First-principles data

Crystal, Symmetry, System, Theory, Remark, Lowest plasmon energy for the most conductive or the average polarisation [eV]
trigonal CaHfZrN3, No. 156, "wavelength: 555, thickness: 200", "PBEsol, for the best-conducting or the mean polarisation", above a zero of ε1 at 1.23 eV that is too damped to count, 1.77